Calculated properties

r2SCAN+U run on rutile CrO2 (P42/mnm) finished: maximum on-site magnetic moment = 1.91 Bohr magnetons, net magnetization = 0.82 T, absolute spin polarisation at the Fermi level = 100 %, E(lowest non-FM order) − E(FM) = 167 meV per magnetic atom [experimental value: saturation magnetisation = 0.647 T (rutile, 293 K)]
r²SCAN run on Al3 Cu12 Si1 (P4/mmm) finished: reflectivity at 450 nm = 51 %, reflectivity at 550 nm = 50 %, reflectivity at 633 nm = 72 %, reflectivity at 650 nm = 74 %
r2SCAN with HSE06 band edges run on Pt3In contact to CdSe(0001) (remark: this method failed its lab check) finished: n-type Schottky barrier = -0.20 eV, p-type Schottky barrier = 1.62 eV
LDA run on rock-salt SnTe (Fm-3m), (11-20) surface, 4.4 Å film finished: surface ionization potential (IP) = 4.61 eV